r2SCAN+U gives lithium iron arsenate (LiFeAsO4) (I212121) a magnetic moment per formula unit of 0.00 μB. r²SCAN predicts that Ba24CrSi7O40 (I-4m2) (remark: the magnetic order is undecided) has a total spin moment of 2.00 μB/formula unit. r²SCAN predicts that CsCrF5 (Pmc21) has a net magnetic moment per f.u. of 0.00 μ_B. r²SCAN predicts that Co3HTi (Pm-3m) has a magnetic moment per formula unit of 1.83 μB. r²SCAN gives Lu6IrO12 (R-3) (remark: other calculations of this phase find no net moment) a magnetic moment of 3.00 μB/formula unit. HSE gives Co2Pd6Ni (Fmmm) (remark: doubtful: the cells may be in different spin or electronic states, so their differences needn't come from the stated change) a total spin moment per formula unit of 7.21 μB. r²SCAN predicts that pyrophanite (manganese titanate) (remark: not the ground state) has a magnetic moment per formula unit of 5.0 μB. r²SCAN gives B3Zr (P-3m1) a net magnetic moment of 0.00 μB per formula unit. r2SCAN+rVV10 predicts that NNa2NbO5W (Pc) has a magnetic moment of 0.00 μB/formula unit. vdW-DF-cx gives Br4O3Os2 (Pmmm) a net moment of 0.00 μB/formula unit. r²SCAN predicts that In2O(PO4) (P-1) has a total magnetic moment per formula unit of 0.00 μB. AM05 gives CoFePt (P63/mmc) a net magnetic moment of 4.86 μB/formula unit.